compound	space group	system	method	result
ordered Sr0.25Ca0.75O	Pm-3m	-	r²SCAN	crystallographic density Dx 3.83 g/cm³; E_compound − E_competing phases 45 meV per atom; cohesive energy per atom 5.54 eV per atom
Mn3Cs2S4	C222	-	r2SCAN+rVV10	total magnetic moment per atom 0.56 μB per atom
NbCsRb2O4	I-42m	+3% shear strain between [001] and [100]	GGA-PBEsol	average distance from each atom to its closest neighbor 2.217 Å; minimum first-shell distance around Cs 3.006 Å; d_max from Cs to its first coordination shell 3.006 Å
Tl2Pd6B	P4/mmm	-	r²SCAN	enthalpy of formation -0.26 eV per atom
Ce2NaK3S6	C2/m	-	r2SCAN+rVV10	formation energy relative to the convex hull 0.0 meV per atom; cohesive energy per atom 4.43 eV per atom; crystallographic density Dx 3.20 g/cm³
quadruple perovskite Cr4Cu3BiO12	Im-3	-	r2SCAN+U	real part of the relative permittivity at 633 nm 6.5; imaginary relative permittivity (2nk) at 633 nm 1.8
ScBi3S6	R-3	Ta atom occupying a Bi lattice site	the study of a defect in HSE06 (with r2SCAN+rVV10's lattice and size correction)	EC − ED (HSE06) 0.30 eV; HSE06-calculated depth ΔE of the deepest defect level from the closer of Ec and Ev 0.76 eV
Al2GaFe5	I4/mmm	-	r²SCAN	crystallographic density Dx 6.67 g/cm³; cohesive energy per atom 4.28 eV per atom
GdRbS2	R-3m	at 300 K	r2SCAN+rVV10	lattice thermal conductivity 4.4 W/mK; isotope-pure lattice thermal conductivity (LTC) 4.4 W/mK; lattice thermal conductivity at a grain size of 100 nm 3.1 W/mK; thermal diffusivity α (lattice only) 3.1 mm²/s; isochoric heat capacity per unit volume 1.42 MJ/(m³ K); heat-capacity-weighted relative anharmonic linewidth (% of phonon frequency) 1.7
SrBrI	P4/nmm	-	PET-MAD-S 1.6 (machine-learned potential)	enthalpy of formation -2.32 eV per atom
C20H16N2O2	P-1	-	r2SCAN+rVV10	elastic constant C24 2.2 GPa; elastic constant C25 4.2 GPa; elastic constant C26 -4.9 GPa; elastic constant C34 3.7 GPa; elastic constant C35 12.9 GPa; elastic constant C36 1.0 GPa
magnesium metasilicate post-perovskite	-	holes	HSE06 + SOC	Seebeck coefficient α for a doping density of 1e+18/cm³ at 600 K 852 uV/K; Seebeck coefficient α for a doping density of 1e+19/cm³ at 600 K 654 uV/K; Seebeck coefficient α for a doping density of 1e+20/cm³ at 600 K 456 uV/K; Seebeck coefficient α for a doping density of 1e+21/cm³ at 600 K 264 uV/K